PaSc₂Tl₂S₆ [C2/m, #12]
functional: r2SCAN+rVV10
unit cell volume (Z = 2): 574.2 Å³

Cd₂TeS [Cm, #8]
functional: DFT-PBEsol
unit cell volume: 699.3 Å³
number of formula units Z: 6

GaInNa₂Se₄ [I-4, #82]
functional: PET-OMat-S (machine-learned potential)
unit cell volume (16 atoms): 475.4 Å³
volume per atom: 29.71 Å³

H₃O₇UP [P2₁/c, #14]
functional: r2SCAN+rVV10
unit cell volume (48 atoms): 609.6 Å³
volume per atom: 12.70 Å³